B2 OsHf; DFT (r2SCAN); volume of the conventional unit cell: 34.14 Å³; number of atoms in the cell: 2; volume per atom: 17.07 Å³
Sn$_{4}$CuNiCa$_{2}$ (Amm2); PET-OMat-S (machine-learned potential); cell volume: 383.4 Å³; number of atoms in the cell: 16; volume per atom: 23.96 Å³
BeHg2PbS4 (P-42m); optB86b-vdW; volume of the unit cell: 194.7 Å³; number of atoms in the cell: 8; volume per atom: 24.34 Å³
La$_{4}$PI$_{5}$ (C2/m); r2SCAN+rVV10; unit cell volume (20 atoms): 739.6 Å³